Task: estimate the r2SCAN+U result for BiVO(PO4) (P-1).
Answer: bulk modulus 80 GPa

Task: estimate the DFT (PBEsol) result for the (110) surface plane of Cu₄Mo (I4/mmm, no. 139) (7.2 Å film).
Answer: work function 4.55 eV

Q: What does r2SCAN+rVV10 give for Al₂Cs₃As₃ (P2₁/m, no. 11)?
A: The hole mass (along b) is 0.96 m_e, the hole mass (at 2° from c) is 0.97 m_e and the hole mass (at 2° from the normal to the bc plane) is 13 m_e.

Task: estimate the DFT (r2SCAN) result for Pd2MoO6 (P42/mnm).
Answer: electrons per atom (filled shells, Pd 4d) 8.0, band centre from the valence band top (filled shells, Pd 4d) -3.97 eV, electrons per atom (filled shells, Mo 4d) 3.5, band centre from the valence band top (filled shells, Mo 4d) -5.08 eV, electrons per atom (filled shells, O 2p) 4.8 and band centre from the valence band top (filled shells, O 2p) -4.48 eV